First-principles data

| Formula | Symmetry | Case | Method | Remark | Surface energy σ [J/m2] |
|---|---|---|---|---|---|
| KNaMg₂H₂F₄ | Cmmm | (100) facet | r²SCAN+rVV10 | - | 0.85 |
| Cd₅S₂Se₃ | I4̄m2 | (100) facet, thickness t = 6.3 Å | SCAN+rVV10 | doubtful: it includes the strain energy of another functional's geometry | 0.51 |
| gamma-Y₂Si₂O₇ | - | (100) facet | DFT-r2SCAN | perhaps lowered by a distortion | 1.23 |
| Cu(NH₃)Cl | I2₁3 | (110) facet | DFT-r2SCAN | - | 0.12 |
| Ga₉Ge₂BiAs₆ | Imm2 | (110) facet | DFT-r2SCAN | - | 0.69 |
| TiW4SiB2 | I4/mcm | (310) surface | DFT-r2SCAN | - | 3.25 |
| RuOsTe4 | P2/m | (110) surface, 6.4 Å film | DFT-r2SCAN | - | 0.81 |
| Cs₂Ba(TeO₃)₂ | R3̄m | (011̄8) facet | DFT-r2SCAN | - | 0.22 |
| rock-salt ThGe | - | (100) facet | DFT-r2SCAN | - | 0.94 |
| FeCoB₈ | P4̄m2 | (112) facet | DFT-r2SCAN | - | 0.93 |
| GaMo4Se8 | F-43m | (100) surface, ending in 4 Se over 2 Mo | DFT-r2SCAN | - | 0.38 |
| ZnGeAsP | I2₁2₁2₁ | (102) facet | DFT-r2SCAN | - | 0.81 |
| Cd₂SeS | I4̄2d | (102) facet, Cd₂SeS termination above Cd₂SeS | r²SCAN+rVV10 | - | 0.53 |
| Th₂Se₃ | Pnma | (103) facet | DFT-r2SCAN | - | 0.76 |
| CaCoO3 | Pnma | (110) surface | DFT-r2SCAN | - | 1.04 |
| AgZn₇Al₄ | P3̄m1 | (011̄2) facet | DFT-r2SCAN | - | 0.80 |
| AuSi₂As₂P | Cmc2₁ | (010) facet | DFT-r2SCAN | - | 0.47 |
| TiPd2 | I4/mmm | (001) surface, 17.2 Å film | DFT-r2SCAN | - | 1.80 |
| Cu₁₂GeV₄S₁₆ | R3m | (101̄0) facet | DFT-r2SCAN | - | 0.36 |
| Sc₅Se₃ | Pnma | (010) facet | DFT-r2SCAN | - | 0.71 |
| merwinite (Ca₃MgSi₂O₈) | - | (100) facet | DFT-r2SCAN | - | 1.16 |
| Mn₂Fe₃Ge | I4₁/amd | (114) facet | DFT-r2SCAN | - | 1.84 |
| Mg₃Zn₃In₂N₂S₆ | Pca2₁ | (010) facet | DFT-r2SCAN | - | 0.49 |
| YbAu₂Si₂ | I4/mmm | (101) facet, half a layer of Yb termination above Au | DFT-r2SCAN | - | 1.07 |
| WMoO₄ | P1̄ | (001) facet, O termination above O and Mo | DFT-r2SCAN | - | 1.87 |
| chalcopyrite CdSnP₂ | I4̄2d | (211) facet | DFT-r2SCAN | - | 0.73 |
| YRu₄Sn₆ | I4̄2m | (001) facet, 2 Sn termination above 2 Ru | DFT-r2SCAN | - | 1.54 |
| Zr3SiC | Cmcm | (001) surface | DFT-r2SCAN | - | 2.19 |
| Fe₃CoSi₄ | P1 | (001) facet | DFT-r2SCAN | - | 2.27 |
| Na₂Ag₂GaAl₃O₈ | P1 | (010) facet | DFT-r2SCAN | - | 1.28 |
| Ni₃Si₂ | Cmcm | (010) facet, spin-paired calculation | DFT-r2SCAN | - | 1.83 |
| normal spinel Mg₂SnO₄ | Fd3̄m | (110) facet | DFT-r2SCAN | - | 1.67 |